DFT (r2SCAN) gives BiLi₃O₉Ta₂ in P3̄m1 an orientationally averaged effective hole mass (harmonic average) of 1.674 m_e.

GAM gives Mg3Cd3S4Se2 in P3m1 (+3% biaxial strain in the (0001) plane) an orientationally averaged effective hole mass (harmonic average) of 0.559 m_e, a strain energy per atom of 11.35 meV per atom and an average in-plane normal stress (+ tensile, − compressive) of 2.392 GPa.

DFT (r2SCAN) predicts that Ag2AlGaO4 in P-6m2 (2 + 2 superlattice) (remark: doubtful) has an orientationally averaged effective hole mass (harmonic average) of 1.300 m_e.

DFT (PBEsol) predicts that CaCl₃Li in R3c has an orientationally averaged effective hole mass (harmonic average) of 1.283 m_e, an isotropic shear modulus μ (Hill approximation) of 13.05 GPa, a Young's modulus (Voigt–Reuss–Hill average) of 33.88 GPa, a c11 of 47.00 GPa, a c12 of 23.04 GPa and a c13 of 18.50 GPa.